crystal  space group  theory  result
InAgSi2O6  No. 15  r2SCAN meta-GGA  unit cell volume 478.0 Å³; number of atoms in the cell 40
CuCoW8Si2  No. 89  SevenNet-0 (machine-learned potential)  cell volume V 173.8 Å³; number of formula units Z 1; volume per atom 14.49 Å³
alpha-GeSe  Pnma  r²SCAN0  conventional cell volume 196.7 Å³; number of formula units Z 4; volume per atom 24.59 Å³
tritin tetraoxide  No. 14  r²SCAN+rVV10  cell volume V (14 atoms) 226.0 Å³; volume per atom 16.14 Å³
Cd2Pb2S3Se  No. 160  DFT (PBEsol)  conventional cell volume (hexagonal axes) 557.4 Å³; number of atoms in the cell 24
platinum digermanide  No. 225  r2SCAN meta-GGA  unit-cell volume 217.9 Å³; number of formula units Z 4
MgCd5Se6  P3m1  PET-MAD-S 1.6 (machine-learned potential)  volume of the unit cell 340.9 Å³; number of formula units Z 1
SrPbF4  P4/nmm  r²SCAN+rVV10  unit cell volume 198.1 Å³; number of atoms in the cell 12
MgY2GeO6  No. 14  HSE06 hybrid DFT  cell volume (Z = 2) 217.8 Å³; volume per atom 10.89 Å³
AlW4Ta5  No. 123  EAM (force field)  unit cell volume (Z = 1) 170.8 Å³
TaTiN  No. 129  r2SCAN meta-GGA  unit cell volume (Z = 2) 75.95 Å³
VAgF7  No. 4  r²SCAN+U  unit-cell volume (Z = 2) 272.3 Å³; volume per atom 15.13 Å³